Crystal & Space group & Functional & Net moment [μB/formula unit] \\
\hline
Pd$_{2}$MgRb$_{3}$F$_{9}$ & P4/mmm, #123 & r²SCAN & 0.00 \\
Be$_{6}$Rh$_{4}$Y & P$\bar{6}$m2, #187 & r²SCAN & 0.00 \\